First-principles data

We ran DFT-r2SCAN on Mg2GeO4 in Fd-3m and found that its bulk modulus B$_0$ is 177 GPa. In the lab, Mg2GeO4 (Fd-3m) shows a bulk modulus of 179 GPa (spinel, single crystal, 298 K, adiabatic).
When the Si self-interstitial ($\mathrm{Si_{i}}$) in Al$_4$SiC$_4$ in P6$_3$mc is calculated with r2SCAN with HSE06 band edges (remark: further charges may be stable), the (2+/1+) double donor level above the valence band is 1.85 eV, the (2+/1+) double donor level below the conduction band is 0.09 eV, the (1+/0) donor level above the valence band is 1.91 eV and the (1+/0) donor level below the conduction band is 0.02 eV.
We ran r2SCAN+rVV10 on Sn$_2$Cl$_3$F in C2/m and found that its cell volume per atom is 26.2 Å3/atom.
We ran DFT-r2SCAN on VCo2Ga in Fm-3m and found that its density of electronic states g(E) within roughly 0.4 eV on either side of the Fermi level is 0.351 states/eV per atom, its spin polarisation in the vicinity of the Fermi level is 81.10 % and its largest atomic spin magnetic moment is 1.081 Bohr magnetons.
We ran DFT-r2SCAN on MgAl$_2$O$_4$ (magnesium aluminium oxide) in Imma and found that its bulk/shear modulus ratio is 1.61, its longitudinal wave speed c$_L$ is 10.3 km s⁻¹, its transverse speed of sound is 6.00 km s⁻¹, its mean acoustic wave velocity is 6.65 km s⁻¹, its Debye characteristic temperature is 943 K and its minimum lattice thermal conductivity is 2.8 W/(m K). In experiments on MgAl2O4 (spinel, Fd-3m), the longitudinal speed of sound is 9.956 km/s (single crystal, 298 K, natural ordered spinel, isotropic average from single-crystal elastic constants, resonant ultrasound), the transverse speed of sound is 5.504 km/s (single crystal, 298 K, Hill average from single-crystal elastic constants, ultrasonic pulse) and the Debye temperature is 864 K (single crystal, 298 K, from elastic constants, natural, quenched, cation-disordered).
We ran DFT-r2SCAN on Zr3RhAu2Al3 in P-62m and found that its Al 3p orbital occupancy per atom is 2.5 and its centroid of the occupied Al 3p PDOS (E$_F$ = 0) is -3.03 eV.
When dhcp samarium metal in P6$_3$/mmc is calculated with DFT-r2SCAN, the average Bader charge of Sm is 0.00 e.
When Tl$_3$PmHo$_2$Se$_6$ in C2/m is calculated with r2SCAN+rVV10 shifted to the HSE06 gap, the refractive index at 589 nm for light polarized along b is 2.97, the refractive index n along [100] at λ = 589 nm is 2.97 and the index of refraction at 589 nm for light polarized perpendicular to the ab-plane is 3.07.